DFT results

Q: What does GGA-PBEsol give for monoclinic Y$_{3}$HfO$_{6}$ (P2$_{1}$/m)?
A: The net moment is 0.00 μB/formula unit.

Q: What does r²SCAN give for monoclinic NiVO$_{4}$ (C2/c)?
A: The net moment is 0.00 μB/formula unit.

Task: estimate the r2SCAN+U result for cubic Sr$_{2}$FeSiO$_{6}$ (Fm$\bar{3}$m).
Answer: net moment 4.0 μB/formula unit

Task: estimate the r²SCAN result for Mo3Fe3SiP2 (P-62m).
Answer: net moment 0.00 μB/formula unit